a-SiO$_{2}$-BaO-Nb$_{2}$O$_{5}$ (32.8 mol% BaO and 13 mol% Nb$_{2}$O$_{5}$, balance SiO$_{2}$) was studied in r2SCAN+rVV10 (remark: a learned potential made the glass), where its density d equals 3.92 g/cm^3.
Within PBEsol, KLi2As (space group R-3m) is found to have a ρ$_{calc}$ of 2.285 g/cm^3, an average nearest-neighbour interatomic distance of 2.712 Å, a lattice constant a of 4.409 Å, a length of lattice vector c of 16.56 Å and a mean bond length between the As site and its 6 nearest neighbours of 2.572 Å.